Computed values

Y2ZrN3 (C2/m) | r2SCAN, for the best-conducting or the mean polarisation | E_pl of the lowest plasmon mode (best-conducting or average polarization): 2.01 eV
TiNb2S9 (P21/m) | r2SCAN, for the best-conducting or the mean polarisation (remark: above a zero of ε1 at 2.45 eV that is too damped to count) | E_pl of the lowest plasmon mode (best-conducting or average polarization): 21.22 eV
Y3Bi2Te (P-3m1), wavelength: 1340, thickness: 10 | r2SCAN+rVV10, for the best-conducting or the mean polarisation (remark: above a zero of ε1 at 0.98 eV that is too damped to count) | E_pl of the lowest plasmon mode (best-conducting or average polarization): 15.25 eV
HgIn (I41md) | r2SCAN, for the best-conducting or the mean polarisation | E_pl of the lowest plasmon mode (best-conducting or average polarization): 9.73 eV